Computed values

According to r²SCAN, the β-Sr2SiO4 (001) surface (Sr termination above O, from the bulk band edges) has a surface IP of 4.5 eV.